Calculated properties

r²SCAN+rVV10 run on KNiUSe3 (Cmcm) finished: Ni spin moment magnitude (with SOC) = 0.78 μB, U spin moment magnitude (with SOC) = 1.77 μB, total spin magnetization with SOC = 0.91 μB per formula unit
LDA run on PbCdSe₂ (lead cadmium selenide) (R3̄m) (remark: doubtful: the gap is so narrow that the bands may be inverted) finished: harmonic average of the effective mass of holes over crystal directions = 0.411 m₀
r2SCAN run on In₂GaTe₃ (indium gallium telluride) (P3̄m1), +2% (0001) biaxial strain finished: volume per atom = 29.1 Å³ per atom
r2SCAN run on CsCdGaF₆ (cesium cadmium gallium fluoride) (Imma) finished: me* (DOS) = 0.53 m₀, 300 K effective density of conduction-band states NC = 9.5e+18 cm^-3, E_CB2 − E_CB1 = 3.11 eV, hole effective mass mp* = 2.8 m₀, density of states effective mass of holes = 3.6 m₀, effective DOS Nv (T = 300 K) = 1.7e+20 cm^-3
HSE06 run on ZrMoSe₃Te (P3m1) (remark: doubtful: it includes the strain energy of another functional's geometry) finished: formation energy per atom = -0.84 eV/atom
r2SCAN run on NaNbF₅ (sodium niobium fluoride) (C2/c) finished: volume per atom = 15.6 Å³ per atom
Boltzmann equation in r²SCAN+U run on chromium(III) oxide (Cr₂O₃) (Immm), temperature: 300, grain: 20 finished: r2SCAN+U BTE mode-averaged phonon linewidth normalized by frequency at 300 K = 0.49 %, off-diagonal share of the phonon thermal conductivity at 300 K in an r2SCAN+U BTE calculation = 0.31 %
r2SCAN run on lithium thioantimonate (Li₃SbS₄) (I4̄2m) finished: static dielectric constant = 6.6